| formula | space group | functional | result |
|---|---|---|---|
| TlSiF5 | Imm2, #44 | DFT-r2SCAN | Tl 6s orbital occupancy per atom 2.0; centroid of the occupied Tl 6s PDOS (E_VBM = 0) -1.11 eV; Tl 6p orbital occupancy per atom 0.3; centroid of the occupied Tl 6p PDOS (E_VBM = 0) -3.30 eV; Si 3p orbital occupancy per atom 0.7; centroid of the occupied Si 3p PDOS (E_VBM = 0) -4.82 eV |
| Sc6NiZn5 | Cmmm | DFT-r2SCAN | interband imaginary permittivity ε″ at 0.5 eV 41; interband imaginary permittivity ε″ at 0.75 eV 18; interband imaginary permittivity ε″ at 1 eV 9.5; interband imaginary permittivity ε″ at 1.25 eV 11; interband imaginary permittivity ε″ at 1.5 eV 15; interband imaginary permittivity ε″ at 2 eV 14 |